First-principles data

## Y5Fe2Cu [I4/mcm]
r2SCAN results
energy above hull: 104 meV/atom
cohesive energy: 4.19 eV/atom
states at Fermi level: 0.84 per eV per atom
unenhanced Sommerfeld coefficient: 15.92 mJ/(mol K²)
density: 5.26 g/cm³

## TiAl4 [I4/m]
PBEsol+DMFT results
electronic heat capacity coefficient γ: 9.585 mJ/(mol K²)

## Tl2U3Te6 [C2/m]
r2SCAN+rVV10 results
cohesive energy: 4.30 eV/atom
states at Fermi level: 0.46 per eV per atom
unenhanced Sommerfeld coefficient: 12.0 mJ/(mol K²)
density: 7.60 g/cm³
formation energy with spin-orbit coupling: -0.832 eV/atom

## LaFe2SiB [I4mm]
r2SCAN results
energy above hull: 168 meV/atom
cohesive energy: 5.13 eV/atom
states at Fermi level: 0.53 per eV per atom
unenhanced Sommerfeld coefficient: 6.25 mJ/(mol K²)
density: 6.19 g/cm³

## Gd2GeI2 [P-3m1]
r2SCAN+rVV10 results
vibrational entropy (50 K): 38.0 J/(mol K)
vibrational entropy (100 K): 97.0 J/(mol K)
vibrational entropy (200 K): 174.5 J/(mol K)
vibrational entropy (298 K): 222.5 J/(mol K)
vibrational entropy (600 K): 308.5 J/(mol K)
vibrational entropy (1000 K): 372.0 J/(mol K)

## Sc13Os3Br16 [Pnnm]
r2SCAN+rVV10 results
energy above hull: 34 meV/atom
cohesive energy: 4.74 eV/atom
states at Fermi level: 0.32 per eV per atom
unenhanced Sommerfeld coefficient: 24.3 mJ/(mol K²)
density: 4.57 g/cm³
formation energy with spin-orbit coupling: -1.475 eV/atom

## Ba2Ag2NpS5 [C2/m]
r2SCAN+rVV10 results
isochoric heat capacity (50 K): 93 J/(mol K)
isochoric heat capacity (100 K): 166 J/(mol K)
isochoric heat capacity (200 K): 220 J/(mol K)
isochoric heat capacity (298 K): 235 J/(mol K)
isochoric heat capacity (600 K): 246 J/(mol K)
isochoric heat capacity (1000 K): 248 J/(mol K)

## CrMn2Ir5 [Pbam]
r2SCAN results
energy above hull: 78 meV/atom
cohesive energy: 5.98 eV/atom
states at Fermi level: 0.80 per eV per atom
unenhanced Sommerfeld coefficient: 15.04 mJ/(mol K²)
density: 16.98 g/cm³
formation energy with spin-orbit coupling: -0.290 eV/atom

## ScNi5 [P6/mmm]
r2SCAN results
isochoric heat capacity (50 K): 30.6 J/(mol K)
isochoric heat capacity (100 K): 82.2 J/(mol K)
isochoric heat capacity (200 K): 124.8 J/(mol K)
isochoric heat capacity (298 K): 137.4 J/(mol K)
isochoric heat capacity (600 K): 146.4 J/(mol K)
isochoric heat capacity (1000 K): 148.2 J/(mol K)

## VPtSSe3 [P3m1]
PBEsol+DMFT results
electronic heat capacity coefficient γ: 48.084 mJ/(mol K²)

## ZrPt9Sb2 [P4/mmm]
r2SCAN results
energy above hull: 102 meV/atom
cohesive energy: 5.61 eV/atom
states at Fermi level: 0.57 per eV per atom
unenhanced Sommerfeld coefficient: 16.1 mJ/(mol K²)
density: 17.2 g/cm³
formation energy with spin-orbit coupling: -0.411 eV/atom

## SrMg [Cmcm]
r2SCAN results
energy above hull: 78 meV/atom
cohesive energy: 1.76 eV/atom
states at Fermi level: 1.06 per eV per atom
unenhanced Sommerfeld coefficient: 5.00 mJ/(mol K²)
density: 2.36 g/cm³

## ScAgAl [P-6m2]
r2SCAN results
energy above hull: 23 meV/atom
cohesive energy: 3.89 eV/atom
states at Fermi level: 0.63 per eV per atom
unenhanced Sommerfeld coefficient: 4.47 mJ/(mol K²)
density: 5.30 g/cm³

## Sr2GeN2 [Cmce]
r2SCAN results
energy above hull: 7 meV/atom
cohesive energy: 4.22 eV/atom
states at Fermi level: 0.05 per eV per atom
unenhanced Sommerfeld coefficient: 0.55 mJ/(mol K²)
density: 4.87 g/cm³

## Na8VP4 [Fd-3m]
r2SCAN results
energy above hull: 0.0 meV/atom
cohesive energy: 2.61 eV/atom
states at Fermi level: 0.17 per eV per atom
unenhanced Sommerfeld coefficient: 5.2 mJ/(mol K²)
density: 2.02 g/cm³

## PdNb2Se6 [C2/m], (100) in-plane biaxial strain of -1.5%, no out-of-plane cell relaxation
PBEsol+DMFT results
electronic heat capacity coefficient γ: 4.995 mJ/(mol K²)

## Sc3Cu2Zn [P4/mmm]
r2SCAN results
energy above hull: 2 meV/atom
cohesive energy: 3.87 eV/atom
states at Fermi level: 0.65 per eV per atom
unenhanced Sommerfeld coefficient: 9.24 mJ/(mol K²)
density: 5.19 g/cm³

## Y3ZrNi8 [R3m]
r2SCAN results
energy above hull: 38 meV/atom
cohesive energy: 4.96 eV/atom
states at Fermi level: 0.54 per eV per atom
unenhanced Sommerfeld coefficient: 15.4 mJ/(mol K²)
density: 7.79 g/cm³

## AlSbO3 [R-3]
r2SCAN+rVV10 results
isochoric heat capacity (50 K): 11.0 J/(mol K)
isochoric heat capacity (100 K): 30.0 J/(mol K)
isochoric heat capacity (200 K): 65.5 J/(mol K)
isochoric heat capacity (298 K): 88.0 J/(mol K)
isochoric heat capacity (600 K): 113.0 J/(mol K)
isochoric heat capacity (1000 K): 120.0 J/(mol K)

## Ni2AuAl [P4/mmm]
r2SCAN results
energy above hull: 30 meV/atom
cohesive energy: 4.44 eV/atom
states at Fermi level: 0.27 per eV per atom
unenhanced Sommerfeld coefficient: 2.56 mJ/(mol K²)
density: 11.13 g/cm³
formation energy with spin-orbit coupling: -0.379 eV/atom

## ZrBi3 [Cmcm]
r2SCAN+rVV10 results
energy above hull: 53 meV/atom
cohesive energy: 3.64 eV/atom
states at Fermi level: 0.44 per eV per atom
unenhanced Sommerfeld coefficient: 4.20 mJ/(mol K²)
density: 10.73 g/cm³
formation energy with spin-orbit coupling: -0.210 eV/atom

## Ru3Ti2Al [P-3m1]
PBEsol results
mean linear thermal expansion coefficient at 300 K: 6.867 10⁻⁶/K
mean Grüneisen parameter at 300 K: 1.737
heat capacity at constant pressure at 300 K: 138.30 J/(mol K)
entropy at 298.15 K: 154.74 J/(mol K)

## Ca2InRuO6 [P2_1/c]
r2SCAN results
vibrational entropy (50 K): 9 J/(mol K)
vibrational entropy (100 K): 44 J/(mol K)
vibrational entropy (200 K): 128 J/(mol K)
vibrational entropy (298 K): 200 J/(mol K)
vibrational entropy (600 K): 353 J/(mol K)
vibrational entropy (1000 K): 475 J/(mol K)

## CaYPd2 [P4/mmm]
r2SCAN results
energy above hull: 0.0 meV/atom
cohesive energy: 4.41 eV/atom
states at Fermi level: 0.49 per eV per atom
unenhanced Sommerfeld coefficient: 4.64 mJ/(mol K²)
density: 6.55 g/cm³

## Ti3Cu4 [I4/mmm], +2% biaxial strain in the (001) plane, other dimensions held
PBEsol+DMFT results
electronic heat capacity coefficient γ: 15.883 mJ/(mol K²)

## Al3InP2As2 [Pmm2]
PET-OMAD-S (machine-learned potential) results
lowest optical phonon at the zone centre (negative if imaginary): 59.17 cm⁻¹
mean linear thermal expansion coefficient at 300 K: 3.169 10⁻⁶/K
mean Grüneisen parameter at 300 K: 0.421
heat capacity at constant pressure at 300 K: 175.76 J/(mol K)
entropy at 298.15 K: 222.32 J/(mol K)

## YScOsO6 [P-31c]
r2SCAN results
energy above hull: 44 meV/atom
cohesive energy: 6.32 eV/atom
states at Fermi level: 0.39 per eV per atom
unenhanced Sommerfeld coefficient: 8.19 mJ/(mol K²)
density: 6.11 g/cm³
formation energy with spin-orbit coupling: -2.623 eV/atom

## Ga [Cmcm]
r2SCAN results
vibrational entropy (50 K): 9.6 J/(mol K)
vibrational entropy (100 K): 21.5 J/(mol K)
vibrational entropy (200 K): 37.0 J/(mol K)
vibrational entropy (298 K): 46.6 J/(mol K)
vibrational entropy (600 K): 63.8 J/(mol K)
vibrational entropy (1000 K): 76.5 J/(mol K)
expt.: Ga (α, orthorhombic, Cmce): standard entropy = 40.88 J/(mol K) (298 K)

## V3Al [P2_1/m]
r2SCAN results
energy above hull: 111 meV/atom
cohesive energy: 4.57 eV/atom
states at Fermi level: 0.80 per eV per atom
unenhanced Sommerfeld coefficient: 7.56 mJ/(mol K²)
density: 5.37 g/cm³

## W3Co4Ag [P3m1], in the unit cell of Ti3Co4Ag
PBEsol+DMFT results
electronic heat capacity coefficient γ: 67.264 mJ/(mol K²)

## Ti2SnO [P6_3/mmc]
PBEsol+DMFT results
electronic heat capacity coefficient γ: 8.568 mJ/(mol K²)

## LaCo2B2N [I4/mmm]
r2SCAN results
energy above hull: 73 meV/atom
cohesive energy: 5.78 eV/atom
states at Fermi level: 0.19 per eV per atom
unenhanced Sommerfeld coefficient: 2.76 mJ/(mol K²)
density: 7.34 g/cm³